[r2SCAN+rVV10] CaAu2BiSb (P2_1/m, #11): plasma frequency = 2.95 eV, rms Fermi velocity = 7.19 ×10⁵ m/s, resistivity times mean free path = 42.8 ×10⁻¹⁶ Ω m², lowest plasma frequency = 1.57 eV, highest plasma frequency = 3.76 eV, resistivity times mean free path along best axis = 26.8 ×10⁻¹⁶ Ω m²
[r2SCAN+rVV10] La6RhSe5 (C2/m, #12): plasma frequency = 1.85 eV, rms Fermi velocity = 2.36 ×10⁵ m/s, resistivity times mean free path = 36.1 ×10⁻¹⁶ Ω m², lowest plasma frequency = 1.74 eV, highest plasma frequency = 1.92 eV, resistivity times mean free path along best axis = 34.3 ×10⁻¹⁶ Ω m²